Simulation summary

According to G0W0@r2SCAN, GaCrV2O6 (space group R3) (start: r²SCAN) has an energy separation between spin-up and spin-down conduction band edges from one-shot GW on r2SCAN of 1.33 eV and a valence band edge spin splitting (G0W0 on r2SCAN) of 1.44 eV.